Computed values

Sb6Sn5 in Cmmm
functional: r2SCAN
total magnetic moment per atom: 0.0 Bohr magnetons per atom

Bi2ZnZrO6 in R3, Cr on Zr's site
functional: r²SCAN with HSE06 band edges
number of unpaired electrons per defect of charge +2: 0.00
number of unpaired electrons per defect of charge +1: 1
number of unpaired electrons per defect of charge 0: 2
number of unpaired electrons per defect of charge -1: 3
number of unpaired electrons per defect of charge -4: 4

spinel GeMg2O4, H_i, optimal growth conditions for forming the defect
functional: r²SCAN with HSE06 band edges
defect formation energy of the +1 charge state for EF at the valence band edge: -1.52 eV
defect formation energy of the -1 charge state for EF at the valence band edge: 7.20 eV

CaH4KRb in I4mm, Vac_Ca[0], pure-element reservoirs, 35-atom supercell
functional: HSE06
remark: doubtful: it includes the strain energy of another functional's geometry
formation enthalpy: 7.4 eV

Hf5O36Sr24Ti in P-3
functional: HSE06
calculated bandgap energy: 4.9 eV

chalcopyrite As2MgSn, Al_Sn, optimal growth conditions for forming the defect
functional: r²SCAN+rVV10 with HSE06 band edges
formation energy with the Fermi level at midgap: 0.50 eV

Au2Bi in Fd-3m
functional: r2SCAN
C11: 137 GPa
C12: 97.9 GPa
C44: 25.5 GPa

SrTeS3 in P21/m
functional: r²SCAN+rVV10
mean Sr Bader volume: 18.7 Å^3
mean Te Bader volume: 20.4 Å^3
mean S Bader volume: 28.9 Å^3

AuRb3Se2 in R-3c
functional: r²SCAN+rVV10
electric field gradient Vzz at Rb: 3.15 ×10²¹ V/m²
(Vxx − Vyy)/Vzz at the Rb site: 0.56
Rb quadrupolar coupling magnitude: 10.2 MHz
Rb NQR frequency ν_NQR (highest line): 5.34 MHz
electric field gradient Vzz at Se: 23.2 ×10²¹ V/m²
(Vxx − Vyy)/Vzz at the Se site: 0.00

In2Al4As5Sb in P3m1, Sn substituting for Al (site 2 of 4), 1 in 16
functional: r2SCAN
remark: doubtful: the moment doesn't fit the electron count, so bands are partly filled on this k-mesh
calculated occupied-unoccupied gap: 0.000 eV

Hf2N4Zr in Cmcm, (001) facet
functional: r²SCAN+rVV10
remark: may be polar
specific surface energy: 2.2 J/m2

TiPdCu2 in Pmmn
functional: MACE-MPA-0 (machine-learned potential)
lowest optical phonon frequency at Γ (imaginary shown as negative): 97.20 cm⁻¹